Formula  Space group  System  Theory  Remark  Result
NaSnF2Cl  #11  -  r²SCAN  -  volume per atom 19.0 Å^3/atom
Sm2SCl4  #15  holes  r2SCAN+SOC  -  maximum PF/τ at 300 K 11 ×10¹⁰ W/(m K² s); maximum PF/τ at 600 K 15 ×10¹⁰ W/(m K² s); maximum PF/τ at 900 K 18 ×10¹⁰ W/(m K² s)
C22H32N12O10Zn  P-1  -  r2SCAN+rVV10  -  volume per atom 8.6 Å^3/atom
α-P3N5  C2/c  -  r²SCAN  -  slope of the CB edge energy vs. temperature at T = 300 K in a fixed cell -0.26 meV/K; fixed-lattice zero-point renormalisation of the conduction band edge -277 meV; CBM renormalization at 300 K without thermal expansion -315 meV
Sb2TeSe2  #166  -  HSE06, with r2SCAN's spin-orbit correction  -  theoretical band gap energy E_g of the photodiode material 0.50 eV
AuCuGa2O4  #187  external pressure of 16 GPa  PBEsol  -  min. optical phonon freq. at Γ (imag. as negative) 37.28 1/cm
CuGeAsTe  #160  -  HSE12s  -  theoretical bandgap energy 0.00 eV
CsLaTiO4  #11  -  r²SCAN  -  formation energy relative to the convex hull 76 meV/atom; atomization energy per atom 6.10 eV atom⁻¹; density 4.37 g/cm3
MoP2O6  P21/m  -  r²SCAN  -  maximum atomic magnetic moment μ_max 0.83 μ_B; saturation magnetisation μ_0M_s 0.00 T; E(lowest non-FM order) − E(FM) -159 meV per magnetic atom
ScTiCoRu  #216  -  r²SCAN  -  d ln μ/d ln V of the magnetic moment μ 2.29; incompressibility K 158 GPa
ordered K1.5Na0.5BeF4  #164  -  r²SCAN  -  formation energy relative to the convex hull 0.0 meV/atom; atomization energy per atom 4.61 eV atom⁻¹; density 2.68 g/cm3
SrCaAuAl  Amm2  -  r²SCAN  -  imaginary part of the interband dielectric function at 3 eV 5.0; imaginary part of the interband dielectric function at 5 eV 4.3
SrAu2F8  #97  electrons  HSE06+SOC  -  S (600 K, doping 1e+18 cm⁻³) -776 μV K⁻¹; S (600 K, doping 1e+19 cm⁻³) -578 μV K⁻¹; S (600 K, doping 1e+20 cm⁻³) -380 μV K⁻¹; S (600 K, doping 1e+21 cm⁻³) -185 μV K⁻¹
cubic Y2O3  -  Ge_Y-F_O associate  HSE06  some electrons of F_O–Ge_Y(-4) may be the host's own; the host may rearrange around F_O–Ge_Y(-4)  (2-/4-) defect level above the top of the valence band 5.50 eV; (2-/4-) defect level below the bottom of the conduction band 0.16 eV
Ca2AuN  #63  electrons  r2SCAN+SOC  The undoped crystal's own electrons and holes change the coefficient by 10 μV/K or more up to 10²⁰ per cm³ at 300 K, up to 10²⁰ at 600 K and up to 10²¹ at 900 K, and the second set's often at heavier doping and lower temperature too. Those values, of which some even have their sign reversed, hang on the overlap, and on giving electrons and holes the same relaxation time. r2SCAN can close a real gap. HSE06 gives these bands no gap  S (600 K, doping 1e+18 cm⁻³) 2 μV K⁻¹; S (600 K, doping 1e+20 cm⁻³) -27 μV K⁻¹; S (600 K, doping 1e+21 cm⁻³) -44 μV K⁻¹
Sr2F5  #72  -  HSE06  -  theoretical bandgap energy 0.00 eV